formula; space group; theory; remark; result; lab value
Ca3MgSnTe5; R3m; r2SCAN+rVV10; -; "ρ 4.85 g cm⁻³; E_compound − E_competing phases 31 meV per atom; atomisation energy per atom 3.83 eV/atom"; -
La4CoN; C2/m; r2SCAN+rVV10; -; ρ 6.20 g cm⁻³; -
ScTi2N3; P-3m1; r²SCAN; -; "ρ 5.05 g cm⁻³; E_compound − E_competing phases 0 meV per atom; atomisation energy per atom 6.65 eV/atom; DOS at EF 0.33 per eV per atom"; -
Cu3SiO3; P1; r²SCAN; -; "ρ 4.95 g cm⁻³; E_compound − E_competing phases 82 meV per atom; atomisation energy per atom 4.99 eV/atom; DOS at EF 0.12 per eV per atom"; -
Sr2Pd4As3Bi; P-4m2; r²SCAN; -; "ρ 8.063 g cm⁻³; mean NN distance 2.714 Å; lattice constant a 4.491 Å; lattice parameter c 10.56 Å; average Bi-site bond length (4 nearest neighbors) 2.724 Å"; -
Ti2VO5; C2/c; r2SCAN+U; -; "ρ 4.40 g cm⁻³; E_compound − E_competing phases 11 meV per atom"; -
RuS2; P-3m1; r2SCAN+D3(BJ); -; "ρ 5.506 g cm⁻³; mean NN distance 2.357 Å; lattice constant a 3.398 Å; lattice parameter c 4.981 Å; minimum pair distance r_min around Ru sites 2.357 Å"; RuS2 (phase not stated): density = 6.14 g/cm³ (powder, black precipitate from aqueous solution)
MgSiSb2; I-42d; r²SCAN; -; "ρ 4.07 g cm⁻³; E_compound − E_competing phases 96 meV per atom; atomisation energy per atom 2.98 eV/atom"; -
(HPOI3)(AsF6); Pnma; r2SCAN+rVV10; -; "ρ 3.90 g cm⁻³; E_compound − E_competing phases 219 meV per atom; atomisation energy per atom 3.23 eV/atom"; -
K2LiTlI4; P2/m; r²SCAN; -; "ρ 4.084 g cm⁻³; mean NN distance 3.310 Å; lattice constant a 8.358 Å; b-axis length 4.843 Å; lattice parameter c 8.468 Å; lattice angle β of the conventional cell 109.0 deg"; -
Ir4Se3SF4; R3m; HSE06+D3; -; "ρ 9.038 g cm⁻³; mean NN distance 2.286 Å; lattice constant a 6.847 Å; lattice parameter c 15.12 Å; average nearest-neighbor distance around S (CN = 3) 2.242 Å; average nearest-neighbor distance around Se (CN = 3) 2.357 Å"; -
CuMnGaS3; C2221; r2SCAN+rVV10; -; "ρ 4.10 g cm⁻³; E_compound − E_competing phases 6 meV per atom; atomisation energy per atom 4.14 eV/atom"; -
a-As39Te61; -; a learned potential; -; "mass density 5.463 g cm⁻³; total atom concentration 30.730 atoms/nm³; average coordination number 2.589"; -
Sc7Ga(AsO4)8; P-4m2; r²SCAN; -; "ρ 4.54 g cm⁻³; E_compound − E_competing phases 30 meV per atom; atomisation energy per atom 5.36 eV/atom"; -
a-As40Te45Se15; -; r2SCAN+rVV10; a learned potential made the glass; "mass density 5.178 g cm⁻³; tensile modulus 18.509 GPa; average coordination number 2.453; average bond length 2.601 Å; formation energy per atom (E_form) 0.082 eV/atom"; -
GaAl3As2PBi; Cm; HSE; -; "ρ 4.622 g cm⁻³; mean NN distance 2.465 Å; lattice constant a 8.189 Å; b-axis length 8.200 Å; lattice parameter c 5.783 Å; lattice angle β of the conventional cell 90.09 deg"; -
amorphous Sb27Ge8Se57Te8; -; r2SCAN+rVV10; a learned potential made the glass; "mass density 4.989 g cm⁻³; tensile modulus 18.363 GPa; average coordination number 2.503; average bond length 2.587 Å; formation energy per atom (E_form) -0.164 eV/atom"; -
Y3Ge5; Fdd2; r²SCAN; -; "ρ 6.08 g cm⁻³; E_compound − E_competing phases 0 meV per atom; atomisation energy per atom 4.74 eV/atom; DOS at EF 0.35 per eV per atom"; -
FrPbF3; R3m; r2SCAN+rVV10; -; "ρ 7.28 g cm⁻³; E_compound − E_competing phases -9 meV per atom"; -
amorphous 61.3HfO2-15.6Al2O3-23.1SiO2 (mol%); -; r2SCAN+rVV10; a learned potential made the glass; "mass density 6.483 g cm⁻³; tensile modulus 120.783 GPa; average cation coordination number 5.390; average bond length 1.971 Å; formation energy per atom (E_form) -3.418 eV/atom"; -
Y2Ir5B4; Fmmm; r²SCAN; -; "ρ 12.97 g cm⁻³; E_compound − E_competing phases -7 meV per atom; atomisation energy per atom 7.06 eV/atom; DOS at EF 0.28 per eV per atom"; -
Lu3InC6N12; R3; r²SCAN; -; "ρ 4.449 g cm⁻³; mean NN distance 1.411 Å; lattice constant a 6.228 Å; lattice parameter c 29.33 Å; average nearest-neighbor distance around Lu (CN = 6) 2.299 Å; average nearest-neighbor distance around In (CN = 6) 2.256 Å"; -
amorphous 79.8SnO2-13.8WO3-6.4In2O3 (mol%); -; r2SCAN+rVV10; a learned potential made the glass; "mass density 6.638 g cm⁻³; tensile modulus 120.521 GPa; average cation coordination number 5.804; average bond length 2.051 Å; formation energy per atom (E_form) -1.818 eV/atom"; -
Cu3Sn; Pmmn; optB88-vdW; -; "ρ 8.71 g cm⁻³; DOS at EF 0.27 per eV per atom"; density = 8.9 g/cm³ (orthorhombic Cu3Ti type)